First-principles data

Task: estimate the r²SCAN+rVV10 with HSE06 band edges result for a cubic TiC(100)/orthorhombic TlI(010) Schottky contact (remark: this method failed a lab check: a barrier's change between two metals on one substrate).
Answer: ΦBp 1.05 eV

Task: estimate the r²SCAN with HSE06 band edges result for the interface between Ba3Be and a-ZrO2 (remark: a learned potential made the glass; doubtful).
Answer: ΦBp 4.35 eV

Q: What does r²SCAN+rVV10 with HSE06 band edges give for I4/mmm MoSi2(101) on R-3m Bi2Se3(0001) (remark: this method failed a lab check: a barrier's change between two metals on one substrate)?
A: The ΦBp is 0.87 eV.

Task: estimate the r²SCAN with HSE06 band edges result for the interface between largely disordered Mg3Ta and a-HfO2, with 2 O/nm² at the interface (remark: a learned potential made the glass; doubtful).
Answer: ΦBp 4.539 eV

Q: What does r²SCAN+rVV10 with HSE06 band edges give for single-layer PbI2 on a CoSi2(110) electrode (remark: this method failed a lab check: a barrier's change between two contacts, against spectra)?
A: The ΦBp is 2.071 eV.

Task: estimate the r²SCAN with HSE06 band edges result for the interface between crystalline Hf3MoN4 and a-HfO2 (remark: a learned potential made the glass; doubtful).
Answer: ΦBp 4.485 eV

Q: What does r²SCAN+rVV10 with HSE06 band edges give for a hexagonal Ti2AlC(0001)/cubic TlCl(110) Schottky contact (remark: this method failed a lab check: a barrier's change between two metals on one substrate)?
A: The ΦBp is 1.91 eV.

Q: What does r²SCAN with HSE06 band edges give for PdW on amorphous ZrO2 (remark: a learned potential made the glass; doubtful)?
A: The ΦBp is 3.645 eV.

Task: estimate the r²SCAN+rVV10 with HSE06 band edges result for a tetragonal Ti5Te4(110)/rhombohedral Bi2Se3(0001) Schottky contact (remark: this method failed a lab check: a barrier's change between two metals on one substrate).
Answer: ΦBp 1.26 eV

Q: What does r²SCAN with HSE06 band edges give for the interface between crystalline HfAlC2 and a-HfO2, with 4.5 O/nm² at the interface (remark: a learned potential made the glass; doubtful)?
A: The ΦBp is 4.257 eV.

Q: What does r²SCAN with HSE06 band edges give for crystalline Tc on amorphous Al2O3 with 7 O/nm² between them (remark: a learned potential made the glass; doubtful)?
A: The ΦBp is 2.983 eV.

Q: What does r²SCAN with hybrid band edges give for a-BeO on a 4H-SiC substrate (remark: a learned potential made the glass)?
A: The valence-edge offset (barrier for holes) is 2.665 eV.

Task: estimate the r²SCAN with HSE06 band edges result for the interface between crystalline Mo3NbC4 and a-ZrO2, with 4.5 O/nm² at the interface (remark: a learned potential made the glass; doubtful).
Answer: ΦBp 3.695 eV

Task: estimate the r²SCAN with HSE06 band edges result for the interface between crystalline Zr3MoN4 and a-ZrO2 (remark: a learned potential made the glass; doubtful).
Answer: ΦBp 4.268 eV

Q: What does r²SCAN with HSE06 band edges give for crystalline Ta3VN4 on amorphous ZrO2 with 4.5 O/nm² between them (remark: a learned potential made the glass; doubtful)?
A: The ΦBp is 3.521 eV.

Q: What does r²SCAN with HSE06 band edges give for crystalline HfMoN2 on amorphous HfO2 with 4.5 O/nm² between them (remark: a learned potential made the glass; doubtful)?
A: The ΦBp is 3.338 eV.